First-principles data

193Ir Mössbauer spectroscopy of MnIr₅Al₆ (Cmmm) was studied in r2SCAN meta-GGA, where its average isomer shift relative to Ir metal equals -0.31 mm/s. Within fully quasi-harmonic phonons in HSE06 (with r²SCAN's k-mesh correction), MgHgTe2 (I-42d) is found to have an average linear thermal expansion coefficient at 300 K (HSE06, full QHA) of 7.1 ×10⁻⁶ K⁻¹.